DFT (PBEsol) predicts that BiAlPAs in No. 156 has a unit cell volume (4 atoms) of 108.6 Å³. DFT (r2SCAN) predicts that ScCoBC in No. 25 has a volume of the conventional unit cell of 265.2 Å³ and a number of atoms in the cell of 24. r²SCAN0 gives Ba2YGaTe5 in Cmc21 a unit cell volume (36 atoms) of 1300 Å³. SevenNet-l3i5 (machine-learned potential) gives Hf₂Zr₃VN₆ in No. 189 a volume of the conventional unit cell of 138.8 Å³, a number of formula units Z of 1 and a volume per atom of 11.57 Å³. r²SCAN+U gives Mg₉Fe₃Al₈Si₁₂O₄₈ in No. 5 a cell volume (Z = 2) of 1509 Å³. DFT (r2SCAN) gives La₁₁Pt₄Ga₉ in No. 65 a unit cell volume of 1216 Å³ and a number of atoms in the cell of 48. PET-OMAD-S+D3(BJ) (machine-learned potential) gives Re₂STe₃ in No. 2 a volume of the unit cell of 259.0 Å³ and a number of formula units Z of 2. r²SCAN+rVV10 predicts that Li₂LuYTe₄ in No. 10 has a volume of the unit cell (Z = 2) of 445.8 Å³ and a volume per atom of 27.86 Å³. hybrid DFT (HSE06) predicts that CsTbTe₄ in No. 125 has a conventional cell volume (Z = 2) of 450.6 Å³. vdW-DF-cx predicts that 1:2 ordered perovskite Ba₃MgTa₂O₉ has a cell volume (15 atoms) of 203.8 Å³. r²SCAN-L gives SrLaAgSn in No. 216 a conventional cell volume of 487.2 Å³ and a number of formula units Z of 4. HSE06+D3 predicts that cubic RuO₄ has a unit cell volume (Z = 8) of 620.0 Å³.